First-principles data

r2SCAN predicts that Ta₃₈Ti₃₇Ni₂₅ amorphous alloy (remark: a learned potential made the glass; this method failed its lab check) has a thermal conductivity k at 300 K of 4.99 W/(m·K), an electronic thermal conductivity κe at T = 300 K of 4.48 W/(m·K) and a vibrational thermal conductivity κ_vib (300 K) of 0.51 W/(m·K).
r2SCAN predicts that W₆₁Ni₃₉ amorphous alloy (remark: a learned potential made the glass; some cells are partly ordered; this method failed its lab check) has a thermal conductivity k at 300 K of 5.91 W/(m·K), an electronic thermal conductivity κe at T = 300 K of 5.36 W/(m·K) and a vibrational thermal conductivity κ_vib (300 K) of 0.55 W/(m·K).